Calculated properties

Compound & Space group & Theory & Result \\
\hline
trigonal Sn6CuTi10 & P-31m, no. 162 & PBEsol & unit-cell volume (Z = 1) 306.0 Å³ \\
HfZrCS & P-6m2 & PET-OMAD-S (machine-learned potential) & unit cell volume (Z = 2) 118.1 Å³ \\
Hf5Ir2Cu3AlSn4 & P1 & r²SCAN & cell volume (15 atoms) 298.4 Å³; volume per atom 19.89 Å³ \\
trigonal WPbF6 & P312, no. 149 & PET-MAD-S 1.6 (machine-learned potential) & unit-cell volume (8 atoms) 136.3 Å³ \\
trigonal Eu2H3I & P-3m1, no. 164 & r²SCAN+rVV10 & conventional cell volume 108.2 Å³; number of atoms in the cell 6 \\
cubic Tl3Gd & Pm-3m, no. 221 & r²SCAN & cell volume V (4 atoms) 107.1 Å³ \\
triclinic Na2Si25C24H15I & P1, no. 1 & r²SCAN & volume of the conventional unit cell (Z = 1) 826.8 Å³ \\
triclinic AlZn12Mg3OF31 & P1, no. 1 & r²SCAN+rVV10 & cell volume V 525.1 Å³; number of atoms in the cell 48; volume per atom 10.94 Å³ \\